PBEsol predicts that TiMo₂ [Cmcm] has a volume of the conventional unit cell of 184.1 Å³ and a number of atoms in the cell of 12.